Calculated properties

PBEsol run on Sn3Pb3STe5 (Cm) finished: cell volume = 738.0 Å³, number of formula units Z = 2
PBE+D3(BJ) run on Pt3SnSe8 (C2/m) finished: cell volume (24 atoms) = 505.7 Å³, volume per atom = 21.07 Å³
HISS+SOC run on Pd4ScHfMg2Sr2 (C222) finished: cell volume (Z = 2) = 464.6 Å³
r2SCAN run on ReMnSr2O6 (Fm-3m) (remark: doubtful) finished: cell volume (Z = 4) = 495.9 Å³
HSE06 run on CuPd2As (Fm-3m) finished: cell volume (Z = 4) = 229.7 Å³
WC run on ZnCuYMg (F-43m) finished: cell volume (16 atoms) = 285.8 Å³
r2SCAN+rVV10 run on TlCrSnTe4 (Pm) finished: cell volume = 231.6 Å³, number of atoms in the cell = 7, volume per atom = 33.08 Å³
GFN1-xTB (tight binding) run on In5P3As2 (I-4m2) finished: cell volume = 542.5 Å³, number of formula units Z = 2
r2SCAN+U run on Bi2Co4O9 (Pbam) finished: cell volume (30 atoms) = 370.5 Å³
rev-vdW-DF2 run on SnZrSe4 (P-3m1) finished: cell volume = 309.4 Å³, number of formula units Z = 2, volume per atom = 25.78 Å³
PBEsol run on CdSiBi2 (P3m1) finished: cell volume (Z = 1) = 133.5 Å³
r2SCAN run on InAg (R-3m) finished: cell volume (hexagonal axes) = 124.6 Å³, number of atoms in the cell = 6, volume per atom = 20.76 Å³
r2SCAN run on MgIn2SiO4 (Cm) finished: cell volume = 233.1 Å³, number of atoms in the cell = 16
PBE+U run on NaYV2O6 (Pmn21) finished: cell volume = 221.4 Å³, number of formula units Z = 2
r2SCAN run on Zn2MgS3 (R3m) finished: cell volume (hexagonal axes) = 369.8 Å³, number of formula units Z = 3
r2SCAN run on BiAsO4 (I41/a) finished: cell volume (Z = 4) = 303.9 Å³, volume per atom = 12.66 Å³
r2SCAN run on W3Ti (Fm-3m) finished: cell volume = 252.3 Å³, number of atoms in the cell = 16, volume per atom = 15.77 Å³
PET-OMat-S (machine-learned potential) run on Ca4Pd4MgZn (C2/m) finished: cell volume = 450.0 Å³, number of formula units Z = 2
r2SCAN run on Ni12ScB6 (Cmc21) finished: cell volume = 741.0 Å³, number of formula units Z = 4
LDA run on Co6NbTa (P4/mmm) finished: cell volume = 89.85 Å³, number of formula units Z = 1
BLYP run on AgNbHf (P4/nmm) finished: cell volume = 119.5 Å³, number of formula units Z = 2
r2SCAN run on ordered ZnTe0.25S0.25Se0.5 (Pm) finished: cell volume (8 atoms) = 186.4 Å³
r2SCAN run on Th3CN2 (Immm) finished: cell volume (12 atoms) = 216.1 Å³
MACE-MPA-0+D3(BJ) (machine-learned potential) run on ordered In0.75Ga0.25P0.75As0.25 (Pm) finished: cell volume = 201.1 Å³, number of atoms in the cell = 8